Computed values

crystal, space group, functional, remark, conduction-band effective mass [mₑ]
C16H16N2O4Se, "C2/c, monoclinic", r2SCAN+rVV10, -, 27.00
wurtz-stannite Cu2CdSiSe4, -, r2SCAN, -, 0.13
C22H30N4O6, "P-1, triclinic", r2SCAN+rVV10, -, 22.00
Ba2Ta2O7, Cmcm, r2SCAN, -, 1.30
Lu3Y5O12, "P1, triclinic", r2SCAN, -, 0.53
AgNCO, "P2_1/m, monoclinic", r2SCAN+D3(BJ), -, 1.59
LiCa2Fe2N3, "C2/c, monoclinic", r2SCAN, -, 1.30
Rb5KCl6, "C2/m, monoclinic", r2SCAN+rVV10, -, 0.44
Cs2W3O9(TeO3), "P6_3, hexagonal", r2SCAN, -, 3.80
Ga2B2AsPSb2, "C2, monoclinic", PBEsol, doubtful: the gap is so narrow that the bands may be inverted, 0.26
In2CrF6, "P-1, triclinic", r2SCAN+U, -, 1.00
gamma-GdH3, -, r2SCAN, -, 0.49